Computed values

| Compound | Symmetry | Theory | Remark | Result |
|---|---|---|---|---|
| GaAl2PAs2 | No. 119 | GFN1-xTB (tight binding) | - | cell volume (12 atoms) 266.1 Å³ |
| VW2NbSi4 | No. 25 | PET-OMat-S (machine-learned potential) | doubtful: it relaxed to a cell whose proportions differ from the given one's by over 8% | cell volume (8 atoms) 119.7 Å³ |